Computed values

According to PBEsol, BaPtGaSn2 in I4mm has a formation energy of -0.74 eV atom⁻¹.

According to PBEsol, ZrNi2Cu in I-4m2 has a mean density of states in a window of roughly ±0.2 eV centred on EF of 0.287 states/eV per atom, a Fermi-surface average of vF of 5.540 10⁵ m/s, a G_Hill of 69.07 GPa, a VRH Young's modulus of 183.3 GPa, a c11 of 241.3 GPa and a c12 of 164.2 GPa.

According to r2SCAN, MAX-phase Ta2GaC has a λ at the reflectance dip of 490 nm and a dip reflectivity R_dip of 45 %.

According to r²SCAN+rVV10 with HSE06 band edges, ZnTe(111)B grown on GeSb2Te4(0001) has a CBO (ZnTe − GeSb2Te4) of 2.07 eV.

According to r²SCAN + SOC, conduction electrons in sodium stannate in C2/c has a Seebeck coefficient at 600 K and a carrier concentration of 1e+18 cm⁻³ of -449 μV K⁻¹, a Seebeck coefficient at 600 K and a carrier concentration of 1e+19 cm⁻³ of -256 μV K⁻¹ and a Seebeck coefficient at 600 K and a carrier concentration of 1e+20 cm⁻³ of -96 μV K⁻¹.

At the r²SCAN+rVV10 level, Sr4Ag3Bi8 in P-4m2 shows a hyperbolic spectral bandwidth Δ(ħω) of 0.00 eV and an interband ε2 averaged over 800–2500 nm of 34.

According to r²SCAN+rVV10, CH3NH3AsO2·H2O in P21 has a Bader volume averaged over C sites of 10.4 Å^3, a Bader volume averaged over H sites of 3.8 Å^3, a Bader volume averaged over As sites of 18.6 Å^3, a Bader volume averaged over O sites of 17.4 Å^3 and a Bader volume averaged over N sites of 13.8 Å^3.

According to r2SCAN, HfTa2TiO8 in P2/m (under 5 GPa pressure) has a total magnetic moment per atom of 0.16 μB/atom.

According to r²SCAN+rVV10, C14H10CuO4 in P21/c has a NN H–C separation of 1.08 Å, a NN C–O separation of 1.29 Å and a NN Cu–O separation of 1.90 Å.

At the r2SCAN level, CsHgHF6 in Cm shows a Bader volume averaged over Cs sites of 34.9 Å^3, a Bader volume averaged over Hg sites of 14.3 Å^3, a Bader volume averaged over H sites of 0.9 Å^3 and a Bader volume averaged over F sites of 16.0 Å^3.

At the r2SCAN level, Be2GeSiP4 in I-4 shows a Be root mean square displacement (1D RMSD) at 298 K of 0.085 Å, a Ge root mean square displacement (1D RMSD) at 298 K of 0.071 Å, a Si root mean square displacement (1D RMSD) at 298 K of 0.071 Å and a P root mean square displacement (1D RMSD) at 298 K of 0.072 Å.

According to r2SCAN, RhPt5 in C2/m has a magnetic transition temperature (MFA) of 511 K, a ΘCW of 447 K and a magnon bandwidth W of 797 meV.

According to r²SCAN+rVV10, the AlF3(10−10)/Ru(0001) interface (remark: this method failed a lab check: a work of adhesion's change between two substrates) has a work of separation (WoS) of 0.210 J/m², a work of adhesion Wad (at most 2γ_metal) of 0.208 J/m² and a contact angle θ of 159 °.

According to PBE0, HfSn5N8 in R-3m has a calculated Eg (direct) of 2.504 eV.

At the r2SCAN level, ZnRhF6 in R-3 shows an average electron effective mass of 13.00 m₀.

According to PBEsol, In2Ga2STe3 in Cm has a unit-cell parameter a of 7.146 Å, a lattice constant b of 4.147 Å, a c of 13.65 Å, a volumetric mass density of 6.540 g/cm3, a mean nearest-neighbor separation of 2.858 Å and a mean nearest-neighbour (NN) distance of sulfur for a coordination number of 6 of 2.769 Å.

According to HSE06, HfWCu in P4/nmm (remark: without LO-TO splitting) has a highest optical phonon frequency at Γ of 221 cm-1.

At the PBEsol level, Y2Tl2Te3S in Cm shows a mean nearest-neighbour (NN) distance of tellurium for a coordination number of 6 of 3.200 Å and a mean nearest-neighbour (NN) distance of sulfur for a coordination number of 6 of 3.063 Å.

According to r²SCAN+U, VP2O7 in Fdd2 (for T = 300 K) has a lattice thermal conductivity of 2.9 W/m-K, a lattice thermal conductivity without isotope scattering of 2.9 W/m-K, a lattice thermal conductivity at a grain size of 100 nm of 2.4 W/m-K, a thermal diffusivity of the lattice of 1.4 mm²/s, an isochoric volumetric heat capacity of 2.02 MJ/(m³ K) and an anharmonic phonon linewidth as a percentage of phonon frequency (weighted by heat capacity) of 2.4.

According to r2SCAN, Ca3EuZr4O12 in Pm has a ΔE_hull of 3 meV per atom, a cohesive energy Ec of 6.85 eV atom⁻¹ and a volumetric mass density of 5.25 g/cm3.

At the r2SCAN level, Zn16Sn8Si8P31H in P1 shows a total magnetic moment per atom of 0.00 μB/atom.

According to r2SCAN, LaPdAl in P-62m has a reflectance at a wavelength of 450 nm of 47 %, a reflectance at a wavelength of 550 nm of 58 %, a reflectance at a wavelength of 633 nm of 53 % and a reflectance at a wavelength of 650 nm of 54 %.

According to HSE06, Pu2AsO2 in P-3m1 has a calculated band-gap energy of 0.00 eV.

According to r²SCAN+rVV10, Mn2Au(001) deposited on FeBO3(10-14) has a shortest interatomic distance across the interface of 1.86 Å and an interface dipole (ID) of -1.79 eV.

According to HSE06, Ag2In in R3m has a mean density of states in a window of roughly ±0.2 eV centred on EF of 0.261 states/eV per atom.

At the PET-OMat-S (machine-learned potential) level, Ti6Al2N in P-3m1 shows a lowest zone-center optical phonon frequency (negative if imaginary) of 136.8 cm-1.

At the MACE-MPA-0 (machine-learned potential) level, hafnium germanate in I41/amd shows a formation energy of -2.76 eV atom⁻¹.

At the PBEsol level, HfPt3B in Pm-3m (remark: without LO-TO splitting) shows a highest optical phonon frequency at Γ of 507 cm-1.

At the r²SCAN + SOC level, conduction electrons in BiZn2VO6 in P-1 shows a highest power factor normalised by the relaxation time at room temperature of 12 ×10¹⁰ W/(m K² s), a highest power factor normalised by the relaxation time at 600 K of 16 ×10¹⁰ W/(m K² s) and a highest power factor normalised by the relaxation time at 900 K of 17 ×10¹⁰ W/(m K² s).

According to r2SCAN, Pd2Cu2Ag3 in Cmmm has a Vzz(Pd) of -3.23 ×10²¹ V/m², a Pd quadrupolar asymmetry parameter ηQ of 0.05, a magnitude of e²qQ/h at the Pd site of 51.5 MHz, a max. NQR freq. (Pd) of 15.4 MHz, a Vzz(Cu) of 1.42 ×10²¹ V/m² and a Cu quadrupolar asymmetry parameter ηQ of 0.09.

According to MACE-MPA-0 (machine-learned potential), Ba2HgCu in R3m has a G_Hill of 4.77 GPa, a VRH Young's modulus of 12.35 GPa, a c11 of 21.88 GPa, a c12 of 9.68 GPa, a c13 of 4.57 GPa and a c33 of 13.10 GPa.

According to r²SCAN+rVV10 with HSE06 band edges, GaP(110) grown on ZnAl2O4(110) has a VBO (GaP − ZnAl2O4) of 2.99 eV and a CBO (GaP − ZnAl2O4) of -0.83 eV.